Calculations on the hexagonal InGaO3 (10-10)/orthorhombic SrZnO2 (001) heterointerface, coincidence cell 3 with r2SCAN+rVV10 with HSE06 band edges yield a VBO (InGaO3 − SrZnO2) of -0.427 eV and a CBO (InGaO3 − SrZnO2) of -0.985 eV.